Simulation summary

r2SCAN run on Rb2TlGaF6 (space group Fm-3m) finished: unit cell volume (Z = 4) = 732.0 Å³, volume per atom = 18.30 Å³
HSE06 run on TaVGe (space group Imma) finished: unit cell volume (12 atoms) = 179.0 Å³
PBEsol run on Y2PtAl (space group No. 123) finished: unit cell volume = 86.40 Å³, number of atoms in the cell = 4
r2SCAN run on Cs2BiF6 (space group No. 225) finished: unit cell volume (Z = 4) = 808.2 Å³
PBE+D3(BJ) run on CaZnBr4 (space group C2/m) finished: unit cell volume = 340.8 Å³, number of atoms in the cell = 12, volume per atom = 28.40 Å³
r2SCAN+rVV10 run on Mg3P2 (space group P-3m1) finished: unit cell volume (Z = 1) = 96.55 Å³, volume per atom = 19.31 Å³
MACE-MPA-0 (machine-learned potential) run on Li2CaTa2O7 (space group I4/mmm) finished: unit cell volume = 292.2 Å³, number of atoms in the cell = 24, volume per atom = 12.18 Å³
GFN1-xTB (tight binding) run on Ga5AlAs5Bi (space group No. 156) finished: unit cell volume = 308.7 Å³, number of formula units Z = 1, volume per atom = 25.72 Å³